DFT results

Task: estimate the r2SCAN result for monoclinic Cu2Ga2TeS3 (space group C2).
Answer: isochoric heat capacity (50 K) 56.8 J/(mol K), isochoric heat capacity (100 K) 114.4 J/(mol K), isochoric heat capacity (200 K) 167.2 J/(mol K), isochoric heat capacity (298 K) 183.2 J/(mol K), isochoric heat capacity (600 K) 195.2 J/(mol K) and isochoric heat capacity (1000 K) 197.6 J/(mol K)

Task: estimate the r2SCAN result for Co0.59B0.3Fe0.11 glass (remark: a learned potential made the glass).
Answer: vibrational entropy at 300 K 2.74 k_B per atom and zero-point energy 55.2 meV/atom

Q: What does r2SCAN give for YZr2 (space group Cmcm)?
A: The energy above hull is 72 meV/atom, the cohesive energy is 5.09 eV/atom, the states at Fermi level is 0.94 per eV per atom, the unenhanced Sommerfeld coefficient is 6.63 mJ/(mol K²) and the density is 5.73 g/cm³.

Task: estimate the r2SCAN result for tetragonal AgGa3Cr8Se16 (space group P-4m2).
Answer: energy above hull 12 meV/atom, cohesive energy 3.62 eV/atom, states at Fermi level 0.23 per eV per atom, unenhanced Sommerfeld coefficient 15.1 mJ/(mol K²) and density 5.49 g/cm³

Q: What does r2SCAN give for Hf5Mn4Co (space group P4/mmm)?
A: The energy above hull is 109 meV/atom, the cohesive energy is 5.03 eV/atom, the states at Fermi level is 0.79 per eV per atom, the unenhanced Sommerfeld coefficient is 18.5 mJ/(mol K²), the density is 11.72 g/cm³ and the formation energy with spin-orbit coupling is -0.099 eV/atom.

Q: What does r2SCAN give for D024 HfPt3?
A: The energy above hull is 0.0 meV/atom, the cohesive energy is 7.00 eV/atom, the states at Fermi level is 0.09 per eV per atom, the unenhanced Sommerfeld coefficient is 0.84 mJ/(mol K²), the density is 19.7 g/cm³ and the formation energy with spin-orbit coupling is -1.121 eV/atom.
When it is measured, the formation enthalpy is -513 kJ/mol (298 K).

Q: What does r2SCAN give for SrAgAuGa2 (space group Imm2)?
A: The energy above hull is 27 meV/atom, the cohesive energy is 3.24 eV/atom, the states at Fermi level is 0.33 per eV per atom, the unenhanced Sommerfeld coefficient is 3.85 mJ/(mol K²), the density is 8.10 g/cm³ and the formation energy with spin-orbit coupling is -0.493 eV/atom.

Task: estimate the PBEsol+DMFT result for NbP2 (space group C2/m) (+1.2% uniaxial strain along [010]).
Answer: electronic heat capacity coefficient γ 0.378 mJ/(mol K²)